Formula  Symmetry  Case  Method  Result
yttrium oxyfluoride  Pnma  temp. 300 K  DFT-r2SCAN  percentage ratio of third-order to harmonic forces under classical thermal sampling 14; percentage of the inverse lifetime of heat-carrying phonons due to four-phonon collisions 6; percentage of lattice thermal conductivity from wave-like tunnelling 6
YMgScSe$_4$  Imma  temp. 600 K  r²SCAN+rVV10  percentage ratio of third-order to harmonic forces under classical thermal sampling 28; percentage of the inverse lifetime of heat-carrying phonons due to four-phonon collisions 15; percentage of lattice thermal conductivity from wave-like tunnelling 8
K2Cu3P4O12F4  P21/c  at 300 K  DFT-r2SCAN  percentage ratio of third-order to harmonic forces under classical thermal sampling 15
AlVO4  P-1  at 600 K  DFT-r2SCAN  percentage ratio of third-order to harmonic forces under classical thermal sampling 19; percentage of the inverse lifetime of heat-carrying phonons due to four-phonon collisions 12; percentage of lattice thermal conductivity from wave-like tunnelling 24
gallium monoxide  Immm  temp. 300 K  DFT-r2SCAN  percentage ratio of third-order to harmonic forces under classical thermal sampling 15; percentage of the inverse lifetime of heat-carrying phonons due to four-phonon collisions 11; percentage of lattice thermal conductivity from wave-like tunnelling 2
SrCoP$_2$O$_7$  P2$_1$/c  temp. 300 K  r²SCAN+U  percentage ratio of third-order to harmonic forces under classical thermal sampling 14; percentage of the inverse lifetime of heat-carrying phonons due to four-phonon collisions 8; percentage of lattice thermal conductivity from wave-like tunnelling 15
CuAlSiSe$_4$  I-4  temp. 300 K  DFT-r2SCAN  percentage ratio of third-order to harmonic forces under classical thermal sampling 18; percentage of the inverse lifetime of heat-carrying phonons due to four-phonon collisions 9; percentage of lattice thermal conductivity from wave-like tunnelling 1
gamma-copper(II) pyrovanadate  -  temp. 600 K  DFT-r2SCAN  percentage ratio of third-order to harmonic forces under classical thermal sampling 22; percentage of the inverse lifetime of heat-carrying phonons due to four-phonon collisions 26; percentage of lattice thermal conductivity from wave-like tunnelling 44
Sb$_3$O$_4$Cl  P2/c  temp. 300 K  DFT-r2SCAN  percentage ratio of third-order to harmonic forces under classical thermal sampling 16; percentage of the inverse lifetime of heat-carrying phonons due to four-phonon collisions 16; percentage of lattice thermal conductivity from wave-like tunnelling 25
Ba$_2$GeS$_3$F$_2$  Pnma  temp. 300 K  DFT-r2SCAN  percentage ratio of third-order to harmonic forces under classical thermal sampling 20; percentage of the inverse lifetime of heat-carrying phonons due to four-phonon collisions 6; percentage of lattice thermal conductivity from wave-like tunnelling 7
Zn$_3$GaAlSe$_6$  R3  temp. 600 K  DFT-r2SCAN  percentage ratio of third-order to harmonic forces under classical thermal sampling 27; percentage of the inverse lifetime of heat-carrying phonons due to four-phonon collisions 15; percentage of lattice thermal conductivity from wave-like tunnelling 5
lanthana  R-3c  temp. 600 K  DFT-r2SCAN  percentage ratio of third-order to harmonic forces under classical thermal sampling 22; percentage of the inverse lifetime of heat-carrying phonons due to four-phonon collisions 8; percentage of lattice thermal conductivity from wave-like tunnelling 18
indium β-alumina (InAl$_{11}$O$_{17}$)  -  temp. 300 K  DFT-r2SCAN  percentage ratio of third-order to harmonic forces under classical thermal sampling 12; percentage of the inverse lifetime of heat-carrying phonons due to four-phonon collisions 12; percentage of lattice thermal conductivity from wave-like tunnelling 13
Y$_2$MnS$_4$  Fd-3m  temp. 300 K  DFT-r2SCAN  percentage ratio of third-order to harmonic forces under classical thermal sampling 19; percentage of the inverse lifetime of heat-carrying phonons due to four-phonon collisions 8; percentage of lattice thermal conductivity from wave-like tunnelling 3
Cs$_6$K$_3$GaSb$_4$  P6$_3$/mmc  temp. 300 K  r²SCAN+rVV10  percentage ratio of third-order to harmonic forces under classical thermal sampling 28; percentage of the inverse lifetime of heat-carrying phonons due to four-phonon collisions 13; percentage of lattice thermal conductivity from wave-like tunnelling 22
Ba$_2$ZrTiN$_4$  P4mm  temp. 600 K  DFT-r2SCAN  percentage ratio of third-order to harmonic forces under classical thermal sampling 19; percentage of the inverse lifetime of heat-carrying phonons due to four-phonon collisions 13; percentage of lattice thermal conductivity from wave-like tunnelling 10
yttrium pyrosilicate  Pnma  temp. 600 K  DFT-r2SCAN  percentage ratio of third-order to harmonic forces under classical thermal sampling 18; percentage of the inverse lifetime of heat-carrying phonons due to four-phonon collisions 7; percentage of lattice thermal conductivity from wave-like tunnelling 21
AgV2O6  P-1  at 600 K  DFT-r2SCAN  percentage ratio of third-order to harmonic forces under classical thermal sampling 22; percentage of the inverse lifetime of heat-carrying phonons due to four-phonon collisions 14; percentage of lattice thermal conductivity from wave-like tunnelling 20
WMo  Fd-3m  at 300 K  DFT-r2SCAN  percentage ratio of third-order to harmonic forces under classical thermal sampling 8; percentage of the inverse lifetime of heat-carrying phonons due to four-phonon collisions 5; percentage of lattice thermal conductivity from wave-like tunnelling 0.00
ordered Hg$_{0.25}$Cd$_{0.75}$S  Pmn2$_1$  temp. 300 K  r²SCAN+rVV10  percentage ratio of third-order to harmonic forces under classical thermal sampling 24; percentage of the inverse lifetime of heat-carrying phonons due to four-phonon collisions 32; percentage of lattice thermal conductivity from wave-like tunnelling 8
Al5O6(BO3)  Cmc21  at 300 K  DFT-r2SCAN  percentage ratio of third-order to harmonic forces under classical thermal sampling 12; percentage of the inverse lifetime of heat-carrying phonons due to four-phonon collisions 9; percentage of lattice thermal conductivity from wave-like tunnelling 7
ZnGeTeO6  P312  at 300 K  DFT-r2SCAN  percentage ratio of third-order to harmonic forces under classical thermal sampling 12; percentage of the inverse lifetime of heat-carrying phonons due to four-phonon collisions 13; percentage of lattice thermal conductivity from wave-like tunnelling 3
YNbN$_2$  P6$_3$/mmc  temp. 300 K  DFT-r2SCAN  percentage ratio of third-order to harmonic forces under classical thermal sampling 10; percentage of the inverse lifetime of heat-carrying phonons due to four-phonon collisions 9; percentage of lattice thermal conductivity from wave-like tunnelling 0.00
AuInSe$_2$  I-42m  temp. 300 K  r²SCAN+rVV10  percentage ratio of third-order to harmonic forces under classical thermal sampling 21; percentage of the inverse lifetime of heat-carrying phonons due to four-phonon collisions 13; percentage of lattice thermal conductivity from wave-like tunnelling 6
RbDy(SO4)2  Pnna  at 300 K  DFT-r2SCAN  percentage ratio of third-order to harmonic forces under classical thermal sampling 14; percentage of the inverse lifetime of heat-carrying phonons due to four-phonon collisions 10; percentage of lattice thermal conductivity from wave-like tunnelling 14
AgInSnSe$_4$  I-4  temp. 300 K  r²SCAN+rVV10  percentage ratio of third-order to harmonic forces under classical thermal sampling 20; percentage of the inverse lifetime of heat-carrying phonons due to four-phonon collisions 19; percentage of lattice thermal conductivity from wave-like tunnelling 3
Mn2FeGaO6  P1  at 300 K  r²SCAN+U  percentage ratio of third-order to harmonic forces under classical thermal sampling 16; percentage of the inverse lifetime of heat-carrying phonons due to four-phonon collisions 6; percentage of lattice thermal conductivity from wave-like tunnelling 6
GaAl(BO$_3$)$_2$  R-3  temp. 300 K  DFT-r2SCAN  percentage ratio of third-order to harmonic forces under classical thermal sampling 11; percentage of the inverse lifetime of heat-carrying phonons due to four-phonon collisions 3; percentage of lattice thermal conductivity from wave-like tunnelling 2
KLaSiSe$_4$  P2$_1$  temp. 300 K  r²SCAN+rVV10  percentage ratio of third-order to harmonic forces under classical thermal sampling 19; percentage of the inverse lifetime of heat-carrying phonons due to four-phonon collisions 10; percentage of lattice thermal conductivity from wave-like tunnelling 21
Co$_3$MnTe$_4$  P-43m  temp. 300 K  DFT-r2SCAN  percentage ratio of third-order to harmonic forces under classical thermal sampling 22; percentage of the inverse lifetime of heat-carrying phonons due to four-phonon collisions 15; percentage of lattice thermal conductivity from wave-like tunnelling 1
BaY2Te4  Cmcm  at 300 K  r²SCAN+rVV10  percentage ratio of third-order to harmonic forces under classical thermal sampling 20; percentage of the inverse lifetime of heat-carrying phonons due to four-phonon collisions 19; percentage of lattice thermal conductivity from wave-like tunnelling 11
normal spinel manganese gallate  -  temp. 300 K  r²SCAN+U  percentage ratio of third-order to harmonic forces under classical thermal sampling 15; percentage of the inverse lifetime of heat-carrying phonons due to four-phonon collisions 4; percentage of lattice thermal conductivity from wave-like tunnelling 4